DFT results

PET-MAD-S 1.6 (machine-learned potential) gives aluminium nitride (AlN) a volume of the conventional unit cell (4 atoms) of 41.63 Å³. DFT-r2SCAN gives BaPd₄SnP₂ (space group P4/mmm) a volume of the conventional unit cell of 163.9 Å³ and a number of atoms in the cell of 8. r2SCAN+rVV10 predicts that Ag₂ZnSiTe₄ (space group I4̄) has a volume of the conventional unit cell (Z = 2) of 469.4 Å³ and a volume per atom of 29.34 Å³. DFT-r2SCAN predicts that La2TiTaN5 (space group Cmc21) has a volume of the conventional unit cell (36 atoms) of 496.1 Å³. DFT-PBE predicts that tetragonal strontium acetylide has a volume of the conventional unit cell (Z = 2) of 116.1 Å³. r2SCAN+rVV10 predicts that In4BiAs3 (space group P-43m) has a volume of the conventional unit cell of 243.0 Å³, a number of atoms in the cell of 8 and a volume per atom of 30.38 Å³. r2SCAN+U predicts that vanadium fluorophosphate (V(PO₄)F) (space group P1̄) has a volume of the conventional unit cell (Z = 2) of 166.5 Å³. Tersoff (force field) gives GeSi3 (space group R-3) a volume of the conventional unit cell (hexagonal axes) of 455.0 Å³ and a number of formula units Z of 6. DFT-PBEsol gives BaPbHf2O6 (space group P4/mmm) a volume of the conventional unit cell (10 atoms) of 141.0 Å³. DFT (LDA) predicts that Ba₄Co (space group Pm3̄m) has a volume of the conventional unit cell (5 atoms) of 188.9 Å³ and a volume per atom of 37.79 Å³. r2SCAN+U predicts that V4W5O25 (space group I-4) has a volume of the conventional unit cell (68 atoms) of 847.3 Å³. r2SCANh predicts that 6H-gallium monophosphide has a volume of the conventional unit cell (12 atoms) of 241.9 Å³ and a volume per atom of 20.16 Å³. PET-OMat-S (machine-learned potential) predicts that ScSnTe (space group P4/nmm) has a volume of the conventional unit cell (Z = 2) of 151.7 Å³ and a volume per atom of 25.29 Å³. DFT-PBEsol gives Ga₃AlSb₄ (space group Pmm2) a volume of the conventional unit cell of 230.0 Å³ and a number of formula units Z of 1. MACE-MPA-0 (machine-learned potential) predicts that CaZn₄O₅ (space group I4/mmm) has a volume of the conventional unit cell (Z = 2) of 221.8 Å³. DFT-r2SCAN predicts that CdZn₄SSe₄ (space group I4̄m2) has a volume of the conventional unit cell of 463.6 Å³, a number of formula units Z of 2 and a volume per atom of 23.18 Å³. DFT-PBEsol predicts that Ta2NbRu (space group Fm-3m) has a volume of the conventional unit cell (16 atoms) of 260.3 Å³. LAK gives simple cubic arsenic a volume of the conventional unit cell (1 atom) of 20.53 Å³. r2SCAN+D4 predicts that CdZn₃Se₂Te₂ (space group Pm) has a volume of the conventional unit cell of 213.4 Å³ and a number of formula units Z of 1. DFT-PBEsol gives TiTaCSi (space group R3m) a volume of the conventional unit cell (hexagonal axes, 12 atoms) of 159.0 Å³. r2SCAN0 gives C15 NbCo₂ a volume of the conventional unit cell of 334.3 Å³ and a number of formula units Z of 8. DFT-r2SCAN gives PbPtSe (space group P2₁3) a volume of the conventional unit cell (Z = 4) of 266.2 Å³. PET-OMAD-S (machine-learned potential) gives HfZr₅GaSb₂ (space group Amm2) a volume of the conventional unit cell (Z = 2) of 382.2 Å³ and a volume per atom of 21.23 Å³. DFT-r2SCAN gives YMgScS4 (space group Imma) a volume of the conventional unit cell (Z = 4) of 647.9 Å³.